Calculated properties

- Al5Sc4Ca (space group P4/mmm): DFT-r2SCAN unit-cell volume 202.5 Å³, number of atoms in the cell 10
- CuYTeS (space group P21/c): DFT-r2SCAN unit cell volume (16 atoms) 348.0 Å³
- Ga6InAlTe6S2 (space group Cm): r2SCAN+D3(BJ) cell volume 919.4 Å³, number of atoms in the cell 32
- Rh2Cr (space group Cmcm): DFT-PBEsol conventional cell volume 154.0 Å³, number of formula units Z 4
- CaCu5-type LaCo5 (space group P6/mmm): PET-OMat-S (machine-learned potential) unit cell volume (Z = 1) 86.89 Å³
- Al4PtIr3 (space group Pmmm): N12 unit-cell volume 108.7 Å³, number of atoms in the cell 8
- Bi2ZnO6 (space group P42/mnm): LAK cell volume V 238.0 Å³, number of formula units Z 2
- FePtCaSi2 (space group I-4m2): DFT-PBEsol unit cell volume (10 atoms) 157.9 Å³, volume per atom 15.79 Å³
- antiperovskite AlSc3C: DFT (LDA) volume of the unit cell 86.58 Å³, number of atoms in the cell 5
- Mo2LaB2 (space group I4/mmm): DFT-PBEsol unit-cell volume 151.5 Å³, number of formula units Z 2
- Mn4La3BaO10 (space group Cc): r2SCAN+U unit cell volume 1044 Å³, number of formula units Z 4, volume per atom 14.50 Å³
- Mg4Ag3RbSb4 (space group I4mm): DFT-PBEsol cell volume (24 atoms) 717.4 Å³, volume per atom 29.89 Å³
- tetragonal Nb5Ge3: DFT-r2SCAN unit cell volume 536.8 Å³, number of formula units Z 4, volume per atom 16.77 Å³
- K2PuCl4F2 (space group P-1): r2SCAN+U unit cell volume 231.8 Å³, number of formula units Z 1
- ZnHgCd2Se4 (space group Pmm2): PBEsol+D3(BJ) volume of the unit cell 210.7 Å³, number of formula units Z 1
- PbHf2In4O12 (space group P1): DFT-PBEsol unit cell volume 236.9 Å³, number of atoms in the cell 19